Calculated properties

hexagonal hafnium zinc nitride Hf4ZnN2 [#194]
functional: r2SCAN
unit-cell volume: 217.3 Å³
number of atoms in the cell: 14

orthorhombic lead palladium oxide [#74]
functional: r²SCAN+rVV10
unit-cell volume (Z = 4): 238.9 Å³
volume per atom: 14.93 Å³

calcite-type chromium(III) borate
functional: r2SCAN
unit-cell volume (hexagonal axes): 260.2 Å³
number of atoms in the cell: 30

tetragonal europium palladium silicide EuPd2Si2 [#139]
functional: HSEsol
unit-cell volume (10 atoms): 175.5 Å³

cubic rubidium bismuth selenide Rb3BiSe4 [#217]
functional: r2SCAN
unit-cell volume: 586.1 Å³
number of atoms in the cell: 16

orthorhombic strontium calcium cobalt silicide SrCaCo2Si2 [#51]
functional: r2SCAN
unit-cell volume: 254.8 Å³
number of atoms in the cell: 12

TiGe [P63/mmc]
functional: r2SCAN
unit-cell volume: 71.46 Å³
number of atoms in the cell: 4

Zr2Ag [I4/mmm]
functional: CHGNet 0.3.0 (machine-learned potential)
remark: doubtful: it relaxed to a cell whose proportions differ from the given one's by over 8%
unit-cell volume: 127.5 Å³
number of formula units Z: 2

trigonal rubidium potassium chromium oxide RbK3Cr2O8 [#164]
functional: r2SCAN
unit-cell volume: 260.4 Å³
number of formula units Z: 1
volume per atom: 18.60 Å³

cubic cesium silver titanium sulfide CsAg3TiS4 [#215]
functional: r²SCAN+rVV10
unit-cell volume (9 atoms): 248.0 Å³
volume per atom: 27.55 Å³

LiNbO3-type zinc tin trioxide [#161]
functional: r2SCAN
unit-cell volume (hexagonal axes, Z = 6): 337.2 Å³

SiAs4Se8 [P-4]
functional: r²SCAN+rVV10
unit-cell volume (Z = 1): 360.1 Å³

hexagonal zinc vanadium oxide Zn2V3O8 [#186]
functional: r²SCAN+U
unit-cell volume: 274.0 Å³
number of atoms in the cell: 26
volume per atom: 10.54 Å³

TiNb2Pt [Ama2]
functional: HISS
unit-cell volume (16 atoms): 264.7 Å³
volume per atom: 16.54 Å³

monoclinic As7PS12 [#6]
functional: rev-vdW-DF2
unit-cell volume (Z = 1): 424.6 Å³
volume per atom: 21.23 Å³

Sb3AsAg4Se8 [R-3m]
functional: r²SCAN+D3(BJ)
unit-cell volume (hexagonal axes, 48 atoms): 1092 Å³

hexagonal bismuth selenide chloride [#186]
functional: optPBE-vdW
unit-cell volume (6 atoms): 187.2 Å³

tetragonal potassium zirconium rhodium arsenide KZrRh5As2 [#123]
functional: PBE
unit-cell volume: 170.1 Å³
number of formula units Z: 1
volume per atom: 18.90 Å³

tetragonal Ba-Pd-Zn compound BaPdZn3 [#107]
functional: r2SCAN
unit-cell volume: 214.3 Å³
number of formula units Z: 2

orthorhombic BST 50/50 [#25]
functional: rigid-ion Morse (force field)
remark: doubtful
unit-cell volume: 124.5 Å³
number of atoms in the cell: 10

PtRhSbTe3 [P21]
functional: r²SCAN+rVV10
unit-cell volume (12 atoms): 276.8 Å³

orthorhombic Ni-Sn compound Ni3Sn [#59]
functional: rSCAN
unit-cell volume (8 atoms): 100.1 Å³

orthorhombic Dy-Mg-In compound DyMg2In3 [#65]
functional: r2SCAN
unit-cell volume (Z = 2): 280.6 Å³

t-hafnium dioxide
functional: r2SCAN
unit-cell volume (6 atoms): 66.56 Å³
volume per atom: 11.09 Å³

Zn2Sc2O5 [C2/c]
functional: r2SCAN
unit-cell volume: 439.6 Å³
number of atoms in the cell: 36
volume per atom: 12.21 Å³

orthorhombic gold silver indium antimonide Au3AgIn3Sb2 [#21]
functional: r2SCAN
unit-cell volume: 865.4 Å³
number of formula units Z: 4

Pb2Zr2N3F3 [Pmmm]
functional: PET-OMat-S (machine-learned potential)
unit-cell volume (Z = 1): 154.3 Å³

monoclinic Ba2N2At [#15]
functional: r²SCAN+rVV10
unit-cell volume: 552.4 Å³
number of formula units Z: 4

trigonal InScNP [#156]
functional: PBE
unit-cell volume: 79.38 Å³
number of formula units Z: 1

Mg2Cd3SeTe4 [Cm]
functional: PET-MAD-S 1.6 (machine-learned potential)
unit-cell volume (20 atoms): 663.4 Å³

tetragonal SrHN [#107]
functional: r²SCANh
unit-cell volume (Z = 2): 85.81 Å³

tetragonal barium hafnium zirconium oxide Ba2HfZrO6 [#123]
functional: PBEsol
unit-cell volume: 144.4 Å³
number of atoms in the cell: 10